First-principles data

r²SCAN gives CaSiO3 (C2/c) an electron density of states mass of 0.48 m_e, an effective density of conduction states at 300 K of 8.2e+18 per cm³, a distance to the next conduction band of 1.53 eV, a hole mass of 3.4 m_e, a hole density of states mass of 3.4 m_e and an effective density of valence states at 300 K of 1.5e+20 per cm³. r²SCAN gives orthorhombic CrBi$_2$O$_6$ (Aea2, No. 41) an electron density of states mass of 2.1 m_e, an effective density of conduction states at 300 K of 7.5e+19 per cm³, a distance to the next conduction band of 0.00 eV, a hole mass of 3.9 m_e, a hole density of states mass of 4.4 m_e and an effective density of valence states at 300 K of 2.3e+20 per cm³.